First-principles data

SOGGA run on NiPt5Cu4Ga2 in C2/m, at 8 GPa finished: N(E) within ~0.4 eV of E_F = 0.428 states/eV per atom
r2SCAN with HSE06 band edges run on Mg2 O3 Zn1 in P-3m1, #164, oxygen monovacancy (V_O), site 2d at 1/3 2/3 0.83 (remark: further charges may be stable) finished: ZPL for capture of a valence-band hole (initial charge state +1) = 2.66 eV, relaxation energy for hole capture in charge state +1 = 1.04 eV, mean phonon energy of the q → q + 1 hole-capture transition with q = +1 = 55 meV, lower bound to the Huang-Rhys S factor for hole capture at a centre in charge state +1 = 19.0, ΔE_b (classical, nonradiative hole capture, q = +1) = 0.63 eV, luminescence peak if a centre of charge +1 captures a hole radiatively = 1.62 eV
r2SCAN with HSE06 band edges run on Ag1 As1 O5 Sn1 in C2/c, #15, oxygen monovacancy (V_O), site 8f at 0.1 0.21 0.62, in equilibrium with the phases into which the crystal would decompose (remark: further charges may be stable) finished: formation energy (charge 0, Fermi level at VBM) = 1.45 eV
MACE-MPA-0 (machine-learned potential) run on Ca3Zn2Si4 in C2/m, (010) surface, 8.2 Å film finished: γ_surf = 0.95 J m-2
r2SCAN+rVV10 run on N3 W2 in P6_3/mmc, #194 finished: CIELAB lightness = 65, a* (CIELAB colour) = 3, CIE b* = -7, C*_ab = 8
HSE06 run on ScGeTe in P4/nmm, (100) surface, 17.2 Å film finished: N(E) within ~0.2 eV of E_F = 0.362 states/eV per atom
r2SCAN+rVV10 run on LuYO3 in P63/mmc finished: formation energy per atom = -3.84 eV/atom
r2SCAN+rVV10 run on R3m BaTiO3(11-20) on P-4m2 HgCdTe2(100) [zincblende (110)] finished: separation work = 0.489 J m-2, minimum atom–atom distance between film and substrate = 2.29 Å, interfacial dipole shift = -0.823 eV